Simulation summary

According to r²SCAN, Sr6ZnTc2O12 in C2/m has a net moment of 0.00 μB per formula unit. At the LDA level, Sn2Al6Mn in P-62m, No. 189 shows a net moment of 0.40 μB per formula unit. At the vdW-DF-C09 level, Cu4Ni5Co in P4/mmm, No. 123 (remark: another spin order may be lower) shows a net moment of 3.02 μB per formula unit. At the r²SCAN level, Ba2Ge5Si3O18 in P-6, No. 174 shows a net moment of 0.00 μB per formula unit. At the r²SCAN level, SrTa3Ir2PtCuSn4 in R3m shows a net moment of 0.00 μB per formula unit. At the r²SCAN level, Be4SrBaP4 in P4/mmm, No. 123 shows a net moment of 0.00 μB per formula unit. According to r²SCAN, Ni4Cu3MgO8 in R-3m, No. 166 (remark: another spin order may be lower) has a net moment of 4.99 μB per formula unit. At the r²SCAN level, Be2SiO4 in P-42m shows a net moment of 0.00 μB per formula unit. At the r2SCAN+rVV10 level, Th2COSe in P6_3mc, No. 186 shows a net moment of 0.00 μB per formula unit. At the r²SCAN level, beta-magnesium molybdate shows a net moment of 0.00 μB per formula unit. According to GGA-PBE, Rb3AuO3 in C2/m has a net moment of 0.00 μB per formula unit. According to MN15-L, cubic manganese sesquioxide has a net moment of 8.0 μB per formula unit.